Computed values

When glassy (Al2O3)0.25(MgO)0.387(SiO2)0.362 is calculated with r2SCAN with HSE06's shift (remark: a learned potential made the glass), the calculated Tauc optical gap is 5.668 eV and the index of refraction (n) for 633 nm light is 1.620.
When glassy Si0.83Ca0.17O0.785N0.696 is calculated with r2SCAN with HSE06's shift (remark: a learned potential made the glass), the calculated Tauc optical gap is 5.043 eV and the index of refraction (n) for 633 nm light is 1.769.
We ran r2SCAN with HSE06's shift on glassy (SiO2)0.68(CaO)0.26(MgO)0.06 (remark: a learned potential made the glass) and found that its calculated Tauc optical gap is 6.510 eV and its index of refraction (n) for 633 nm light is 1.564.
We ran r2SCAN with HSE06's shift on glassy Ge26Te66S8 (at.%) (remark: a learned potential made the glass; this method failed a lab check: Tauc gap, between like materials) and found that its calculated Tauc optical gap is 0.648 eV.
We ran r2SCAN with HSE06's shift on amorphous Ge34Te40Se26 (remark: a learned potential made the glass; this method failed a lab check: Tauc gap, between like materials) and found that its calculated Tauc optical gap is 0.761 eV.
When glassy As5Se95 (at.%) is calculated with r2SCAN with HSE06's shift (remark: a learned potential made the glass; this method failed a lab check: Tauc gap, between like materials), the calculated Tauc optical gap is 1.586 eV.
When glassy (Ta2O5)0.336(SiO2)0.322(HfO2)0.28(Al2O3)0.063 is calculated with r2SCAN with HSE06's shift (remark: a learned potential made the glass), the calculated Tauc optical gap is 4.965 eV and the index of refraction (n) for 633 nm light is 1.909.
When glassy (SiO2)0.75(Al2O3)0.212(Na2O)0.037 is calculated with r2SCAN with HSE06's shift (remark: a learned potential made the glass), the calculated Tauc optical gap is 6.575 eV and the index of refraction (n) for 633 nm light is 1.498.
We ran r2SCAN with HSE06's shift on glassy (TiO2)0.594(GeO2)0.365(Ta2O5)0.042 (remark: a learned potential made the glass) and found that its calculated Tauc optical gap is 4.337 eV and its index of refraction (n) for 633 nm light is 2.091.
We ran r2SCAN with HSE06's shift on glassy (ZrO2)0.953(Ta2O5)0.047 (remark: a learned potential made the glass) and found that its calculated Tauc optical gap is 5.001 eV and its index of refraction (n) for 633 nm light is 2.216.
When glassy Si0.78Zr0.22O0.781N0.813 is calculated with r2SCAN with HSE06's shift (remark: a learned potential made the glass), the calculated Tauc optical gap is 3.979 eV and the index of refraction (n) for 633 nm light is 1.951.
We ran r2SCAN with HSE06's shift on glassy TiO2–SiO2 (91 mol% TiO2, 9 mol% SiO2) (remark: a learned potential made the glass) and found that its calculated Tauc optical gap is 4.026 eV and its index of refraction (n) for 633 nm light is 2.364.
When amorphous In61Hf28W11 oxide is calculated with r2SCAN with HSE06's shift (remark: a learned potential made the glass), the calculated Tauc optical gap is 3.528 eV and the index of refraction (n) for 633 nm light is 2.091.
We ran r2SCAN with HSE06's shift on glassy As10Se76S14 (at.%) (remark: a learned potential made the glass; this method failed a lab check: Tauc gap, between like materials) and found that its calculated Tauc optical gap is 1.523 eV.
We ran r2SCAN with HSE06's shift on glassy Ge28Si24As8Se40 (at.%) (remark: a learned potential made the glass; this method failed a lab check: Tauc gap, between like materials) and found that its calculated Tauc optical gap is 1.111 eV.
When glassy Al0.56Hf0.44O1.047N0.449 is calculated with r2SCAN with HSE06's shift (remark: a learned potential made the glass), the calculated Tauc optical gap is 4.038 eV and the index of refraction (n) for 633 nm light is 2.077.
When glassy (HfO2)0.66(SiO2)0.34 is calculated with r2SCAN with HSE06's shift (remark: a learned potential made the glass), the calculated Tauc optical gap is 5.778 eV and the index of refraction (n) for 633 nm light is 1.885.
We ran r2SCAN with HSE06's shift on amorphous Si61B21P18 oxide (remark: a learned potential made the glass) and found that its calculated Tauc optical gap is 7.979 eV and its index of refraction (n) for 633 nm light is 1.464.
We ran r2SCAN with HSE06's shift on glassy Al0.53Si0.4B0.07O1.389N0.208 (remark: a learned potential made the glass) and found that its calculated Tauc optical gap is 5.89 eV and its index of refraction (n) for 633 nm light is 1.659.
We ran r2SCAN with HSE06's shift on glassy Hf0.39Zr0.27La0.26Al0.08O0.877N0.635 (remark: a learned potential made the glass) and found that its calculated Tauc optical gap is 3.321 eV and its index of refraction (n) for 633 nm light is 2.370.
We ran r2SCAN with HSE06's shift on glassy (Ta2O5)0.537(Nb2O5)0.315(TiO2)0.148 (remark: a learned potential made the glass) and found that its calculated Tauc optical gap is 4.265 eV and its index of refraction (n) for 633 nm light is 2.133.
We ran r2SCAN with HSE06's shift on amorphous Si39Mg34Al27 oxide (remark: a learned potential made the glass) and found that its calculated Tauc optical gap is 5.84 eV and its index of refraction (n) for 633 nm light is 1.608.
When glassy Ge28Sb19Te28Se25 (at.%) is calculated with r2SCAN with HSE06's shift (remark: a learned potential made the glass; this method failed a lab check: Tauc gap, between like materials), the calculated Tauc optical gap is 0.775 eV.
When glassy (SiO2)0.814(MgO)0.155(Al2O3)0.031 is calculated with r2SCAN with HSE06's shift (remark: a learned potential made the glass), the calculated Tauc optical gap is 6.734 eV and the index of refraction (n) for 633 nm light is 1.505.
We ran r2SCAN with HSE06's shift on glassy Si0.65Al0.3Y0.05O0.644N0.787 (remark: a learned potential made the glass) and found that its calculated Tauc optical gap is 4.806 eV and its index of refraction (n) for 633 nm light is 1.852.
When glassy Se60Sb30Si10 is calculated with r2SCAN with HSE06's shift (remark: a learned potential made the glass; this method failed a lab check: Tauc gap, between like materials), the calculated Tauc optical gap is 1.572 eV.
When glassy (SiO2)0.802(B2O3)0.156(Al2O3)0.042 is calculated with r2SCAN with HSE06's shift (remark: a learned potential made the glass), the calculated Tauc optical gap is 7.607 eV and the index of refraction (n) for 633 nm light is 1.476.